Formula; Symmetry; Theory; Result
orthorhombic Sc2AuZn3; Pmm2, No. 25; r2SCAN; "Sc 3d contribution to N(EF) in states per eV per Sc atom 0.93; Au 5d contribution to N(EF) in states per eV per Au atom 0.065; Zn 3d contribution to N(EF) in states per eV per Zn atom 0.010"
monoclinic PdGaF6; C2/m, No. 12; r2SCAN+rVV10; heat of formation -2.1 eV/atom